First-principles data

HSE06+D3 gives nitrogen monosulfide (NS) (P21/c, monoclinic) (pressurized to 6 GPa) (remark: doubtful: a label or description may not fit the structure that was computed) a lowest optical phonon at the zone centre (negative if imaginary) of 120.2 cm⁻¹. r2SCAN predicts that KCaBr3 (Cmcm) (-2.25% biaxial strain in the (001) plane) has a lowest optical phonon at the zone centre (negative if imaginary) of 42.97 cm⁻¹.